tetragonal intermetallic Zr4Ni (space group I4/mmm); r²SCAN (remark: metallic, and in good metals electrons carry most of the heat); bulk modulus divided by modulus of rigidity 2.68; longitudinal sound velocity v_L 4.78 km/s; transverse speed of sound 2.38 km/s; mean sound velocity v_m 2.67 km/s; Debye temperature θ_D 292 K; minimum phonon thermal conductivity 0.71 W/mK
orthorhombic intermetallic BaSrSn2 (space group Amm2); r²SCAN (remark: metallic, and in good metals electrons carry most of the heat); bulk modulus divided by modulus of rigidity 1.61; longitudinal sound velocity v_L 3.42 km/s; transverse speed of sound 1.99 km/s; mean sound velocity v_m 2.21 km/s; Debye temperature θ_D 197 K; minimum phonon thermal conductivity 0.37 W/mK
orthorhombic CaBi4Ti4O15 (calcium bismuth titanate) (space group Cmc21); r²SCAN; bulk modulus divided by modulus of rigidity 1.58; longitudinal sound velocity v_L 4.88 km/s; transverse speed of sound 2.86 km/s; mean sound velocity v_m 3.17 km/s; Debye temperature θ_D 406 K; minimum phonon thermal conductivity 1.1 W/mK
hexagonal niobium indium tin carbide (Nb4InSnC2) (space group P-6m2); r²SCAN (remark: metallic, and in good metals electrons carry most of the heat); bulk modulus divided by modulus of rigidity 1.85; longitudinal sound velocity v_L 5.95 km/s; transverse speed of sound 3.34 km/s; mean sound velocity v_m 3.71 km/s; Debye temperature θ_D 440 K; minimum phonon thermal conductivity 1.1 W/mK
tetragonal intermetallic Sc6MgIn (space group P4/mmm); r²SCAN (remark: metallic, and in good metals electrons carry most of the heat); bulk modulus divided by modulus of rigidity 1.59; longitudinal sound velocity v_L 5.48 km/s; transverse speed of sound 3.21 km/s; mean sound velocity v_m 3.56 km/s; Debye temperature θ_D 368 K; minimum phonon thermal conductivity 0.80 W/mK
orthorhombic intermetallic MgRh3Sn2 (space group Cmmm); r²SCAN (remark: metallic, and in good metals electrons carry most of the heat); bulk modulus divided by modulus of rigidity 2.45; longitudinal sound velocity v_L 5.06 km/s; transverse speed of sound 2.60 km/s; mean sound velocity v_m 2.91 km/s; Debye temperature θ_D 344 K; minimum phonon thermal conductivity 0.90 W/mK
monoclinic intermetallic Cu8Ga2Al (space group C2/m); r²SCAN (remark: metallic, and in good metals electrons carry most of the heat); bulk modulus divided by modulus of rigidity 3.10; longitudinal sound velocity v_L 5.01 km/s; transverse speed of sound 2.38 km/s; mean sound velocity v_m 2.67 km/s; Debye temperature θ_D 346 K; minimum phonon thermal conductivity 1.0 W/mK
tetragonal intermetallic MnNi2Ir (space group I-4m2); r²SCAN (remark: metallic, and in good metals electrons carry most of the heat); bulk modulus divided by modulus of rigidity 1.98; longitudinal sound velocity v_L 5.35 km/s; transverse speed of sound 2.94 km/s; mean sound velocity v_m 3.28 km/s; Debye temperature θ_D 425 K; minimum phonon thermal conductivity 1.2 W/mK
trigonal barium scandium sulfide (BaSc2S3) (space group P-3m1); r²SCAN (remark: metallic, and in good metals electrons carry most of the heat); bulk modulus divided by modulus of rigidity 1.73; longitudinal sound velocity v_L 5.81 km/s; transverse speed of sound 3.32 km/s; mean sound velocity v_m 3.69 km/s; Debye temperature θ_D 395 K; minimum phonon thermal conductivity 0.90 W/mK
HoScS3 (space group Pnma); r²SCAN; bulk modulus divided by modulus of rigidity 2.09; longitudinal sound velocity v_L 5.28 km/s; transverse speed of sound 2.85 km/s; mean sound velocity v_m 3.18 km/s; Debye temperature θ_D 343 K; minimum phonon thermal conductivity 0.80 W/mK
rhombohedral Cs2I6O18Zr (space group R-3); r²SCAN; bulk modulus divided by modulus of rigidity 1.24; longitudinal sound velocity v_L 3.22 km/s; transverse speed of sound 2.00 km/s; mean sound velocity v_m 2.21 km/s; Debye temperature θ_D 252 K; minimum phonon thermal conductivity 0.59 W/mK
ZnMn2SnO6 (space group R3); r2SCAN+U; bulk modulus divided by modulus of rigidity 2.70; longitudinal sound velocity v_L 6.59 km/s; transverse speed of sound 3.28 km/s; mean sound velocity v_m 3.68 km/s; Debye temperature θ_D 495 K; minimum phonon thermal conductivity 1.5 W/mK